Simulation summary

According to PBEsol, CoZr4Se8 (C2/m) has a volume of the unit cell of 556.0 Å³ and a number of formula units Z of 2.
According to MACE-MPA-0 (machine-learned potential), PdZr2Si2 (Immm) has a unit cell volume (10 atoms) of 169.5 Å³.
According to r2SCAN, MgPb3Se2Te2 (R3m) has a cell volume V (hexagonal axes, Z = 3) of 718.3 Å³ and a volume per atom of 29.93 Å³.
At the r²SCAN+D4 level, Rh3Ce (Pm-3m) shows a cell volume of 64.84 Å³, a number of atoms in the cell of 4 and a volume per atom of 16.21 Å³.